Formula, Space group, System, Functional, Calculated band gap [eV]
Ge₅Si₃C₆, Cm, +1% biaxial strain in the (001) plane, DFT (PBEsol), 0.00
Ag2SiO3, P212121, +0.8% uniaxial strain along [010], r2SCAN meta-GGA, 1.01